{"compound": "orthorhombic Al2SnO4F2", "space_group": "Pnma, no. 62", "method": "HSE06 hybrid DFT", "unit cell volume [Å³]": 404.6, "number of formula units Z": 4}
{"compound": "tetragonal copper", "space_group": "I4/mmm, no. 139", "method": "r2SCAN meta-GGA", "unit cell volume [Å³]": 23.06, "number of atoms in the cell": 2}